Compound & Symmetry & Theory & Result \\
\hline
Mg8In2Sn & #12 & r2SCAN & volume of the unit cell (Z = 2) 495.4 Å³ \\
MgZnSe2 & P3m1 & MACE-MPA-0 (machine-learned potential) & conventional cell volume (8 atoms) 203.7 Å³ \\
GdRh4B4 & P42/nmc & r2SCAN & cell volume (18 atoms) 210.6 Å³ \\
Se & P3121 & PBE+D3(BJ) & unit cell volume 73.30 Å³; number of atoms in the cell 3 \\
SrMgO2 & P4/nmm & LDA & unit cell volume 105.5 Å³; number of atoms in the cell 8; volume per atom 13.19 Å³ \\
La2Pd9Al & #65 & r2SCAN & cell volume V (Z = 2) 440.2 Å³; volume per atom 18.34 Å³ \\
HfSeTe & #156 & PBE+D3(BJ) & volume of the unit cell 79.70 Å³; number of atoms in the cell 3; volume per atom 26.57 Å³ \\
Pt2Ag & #164 & r2SCAN & cell volume V (Z = 1) 47.29 Å³ \\